DFT results

crystal; symmetry; case; theory; remark; top optical phonon [cm⁻¹]
LaAgNb2O7; I-4m2; -; r²SCAN; without LO-TO splitting; 899
MgCdZn4Te6; P3m1, trigonal; -; SevenNet-l3i5 (machine-learned potential); without LO-TO splitting; 253
L12 Ni3Co; Pm-3m; +2.4% biaxial strain in the (001) plane; HSE06; "doubtful: the cells may be in different spin or electronic states, so their differences needn't come from the stated change; without LO-TO splitting"; 302
NbWVC3; Cm, monoclinic; -; GGA-PBEsol; without LO-TO splitting; 717
Y3Sc2Al3O12 garnet; -; -; r²SCAN; without LO-TO splitting; 832
AgHg2InSe3S; Cm, monoclinic; -; GGA-PBEsol; without LO-TO splitting; 282
AuNiS2; R-3m, rhombohedral; -; SevenNet-l3i5 (machine-learned potential); without LO-TO splitting; 410
MgCN2; R-3m; -; r²SCAN; without LO-TO splitting; 2176
RbAuTe; Pmma, orthorhombic; -; r²SCAN+rVV10; without LO-TO splitting; 202
MgZn4Se5; P3m1, trigonal; -; HSE06; without LO-TO splitting; 337
CdHg5Te6; P3m1; +0.8% uniaxial strain along [0001]; GGA-PBEsol; without LO-TO splitting; 147
Hf3Zr3CoSb2; P-62m, hexagonal; -; PET-OMat-S (machine-learned potential); without LO-TO splitting; 200